Computed values

We ran DFT-r2SCAN on Ba2InGa (Amm2) and found that its energy above hull is 72 meV/atom, its cohesive energy is 2.79 eV/atom, its states at Fermi level is 0.81 per eV per atom, its unenhanced Sommerfeld coefficient is 7.64 mJ/(mol K²) and its density is 5.06 g/cm³.
We ran DFT-r2SCAN on orthorhombic PtCu2Si (Imm2, orthorhombic) and found that its energy above hull is 81 meV/atom, its cohesive energy is 4.80 eV/atom, its states at Fermi level is 0.38 per eV per atom, its unenhanced Sommerfeld coefficient is 3.56 mJ/(mol K²), its density is 11.52 g/cm³ and its formation energy with spin-orbit coupling is -0.255 eV/atom.
When tetragonal Fe4NbHf3 (P4/mmm, tetragonal) is calculated with DFT-r2SCAN, the energy above hull is 107 meV/atom, the cohesive energy is 5.61 eV/atom, the states at Fermi level is 0.49 per eV per atom, the unenhanced Sommerfeld coefficient is 9.28 mJ/(mol K²), the density is 11.61 g/cm³ and the formation energy with spin-orbit coupling is -0.095 eV/atom.
When hexagonal GaHfNi2 (P63/mmc, hexagonal) is calculated with DFT-r2SCAN, the energy above hull is 0.0 meV/atom, the cohesive energy is 5.24 eV/atom, the states at Fermi level is 0.56 per eV per atom, the unenhanced Sommerfeld coefficient is 5.28 mJ/(mol K²), the density is 10.75 g/cm³ and the formation energy with spin-orbit coupling is -0.612 eV/atom.